DFT results

potassium perrhenate (KReO4) [No. 216]; DFT-r2SCAN; unit cell volume (Z = 4): 1022 Å³
MnPd8 [No. 139]; HSEsol; unit-cell volume (Z = 2): 260.9 Å³; volume per atom: 14.49 Å³
scandium arsenate (ScAsO4) [No. 82]; DFT-PBEsol (remark: doubtful); volume of the unit cell: 272.2 Å³; number of atoms in the cell: 12; volume per atom: 22.68 Å³
Ba8Sr7NdBi8In8O48 [P1]; DFT-PBEsol; conventional cell volume: 1174 Å³; number of atoms in the cell: 80
NaCl-type strontium sulphide; r2SCAN+rVV10; volume of the unit cell: 217.8 Å³; number of formula units Z: 4
TaW2 [No. 139]; DFT-PBE; volume of the conventional unit cell: 100.3 Å³; number of formula units Z: 2
GeBiSbSe4 [No. 119]; DFT-PBEsol; unit-cell volume (Z = 2): 363.7 Å³; volume per atom: 25.98 Å³
Y8Zn2S [C2/m]; DFT-r2SCAN; conventional cell volume (Z = 2): 617.1 Å³
CdZnCl2Br2 [No. 8]; PET-MAD-S 1.6+D3(BJ) (machine-learned potential); conventional cell volume: 299.5 Å³; number of formula units Z: 2; volume per atom: 24.96 Å³
In5S5Cl [No. 11]; DFT-r2SCAN; unit cell volume: 537.2 Å³; number of formula units Z: 2
PZT 50/50 (Pb2ZrTiO6) [No. 25]; PET-MAD-S 1.6 (machine-learned potential); unit-cell volume: 137.8 Å³; number of atoms in the cell: 10
hexagonal rubidium hexafluorogermanate [No. 186]; DFT-r2SCAN; unit cell volume: 292.9 Å³; number of formula units Z: 2